DFT results

Crystal  Space group  Theory  Spin polarisation at Fermi level [%]
monoclinic Ba2Sr7Ca3  P2/m  DFT-r2SCAN  13
ZrTiAl2  P4/mmm  DFT-r2SCAN  -13